Computed values

A (110)-oriented surface of Nb8Cu2O21 [C2/m] (outermost layer O, subsurface O and Nb2O, from the bulk band edges) was studied in HSE06, where its E_vac − E_CBM equals 3.93 eV.
A (110)-oriented surface of MgGe2O5 [C2/c] (outermost layer O, subsurface MgGeO, from the bulk band edges) was studied in r2SCAN, where its E_vac − E_CBM equals 4.28 eV.
Within r2SCAN, a (100)-oriented surface of Ga2Sr2O5 [Pbca] (outermost layer half a layer of Sr2O2, subsurface Ga, O, O, O, Ga, SrO, SrO, Ga, O, O, O, Ga, Sr2O2 and Ga, from the bulk band edges) is found to have an E_vac − E_CBM of 1.45 eV.
A (001)-oriented surface of V2CaBaO7 [Pnma] (outermost layer O, subsurface O and O, from the bulk band edges) was studied in HSE06, where its E_vac − E_CBM equals 3.64 eV.
A (101)-oriented surface of Cd2GeSiP4 [I-4] (outermost layer half a layer of P, subsurface Cd, from the bulk band edges) was studied in HSE06, where its E_vac − E_CBM equals 3.09 eV.
Within r2SCAN+rVV10, a (011)-oriented surface of β-ReCl4 [P2/c] (outermost layer Cl, subsurface Cl, Cl and Cl, from the bulk band edges) is found to have an E_vac − E_CBM of 5.40 eV.
Within r2SCAN, a (10-1)-oriented surface of Mg6Se5S [C2/m] (outermost layer Mg6Se5S, subsurface Mg6Se5S, from the bulk band edges) is found to have an E_vac − E_CBM of 2.72 eV.
A (001)-oriented surface of β-PbO2 [P4_2/mnm] (6.8 Å film) was studied in HSE06, where its E_vac − E_CBM equals 6.75 eV.
Within r2SCAN+U, a (110)-oriented surface of spinel Fe2MnO4 (outermost layer half a layer of Fe, subsurface O, from the bulk band edges) is found to have an E_vac − E_CBM of 4.59 eV.
A (010)-oriented surface of InTmBa2Se5 [Cmc2_1] (outermost layer Se, subsurface InSe, from the bulk band edges) was studied in HSE06 (remark: 4f levels left out), where its E_vac − E_CBM equals 4.17 eV.
Within r2SCAN, a (111)-oriented surface of thortveitite-type Mg2As2O7 (outermost layer O, subsurface O and Mg, from the bulk band edges) is found to have an E_vac − E_CBM of 3.51 eV.
Within r2SCAN, the (100) surface of Cs5AuBr4 [I4/mmm] (10.2 Å film) is found to have an E_vac − E_CBM of 1.39 eV.